We ran r²SCAN on La$_{2}$YNi$_{2}$B$_{2}$N$_{3}$ in I4/mmm (remark: metallic, and in good metals electrons carry most of the heat) and found that its B/G ratio is 2.25, its longitudinal speed of sound is 6.09 km/s, its shear sound velocity is 3.22 km/s, its average elastic wave velocity v$_{m}$ is 3.60 km/s, its Debye temp. is 452 K and its minimum phonon thermal conductivity is 1.2 W/m-K.